r2SCAN gives orthorhombic LaSn2 (Cmmm, orthorhombic) an average on-site IFC (La) of 100 N/m and an average on-site IFC (Sn) of 65 N/m.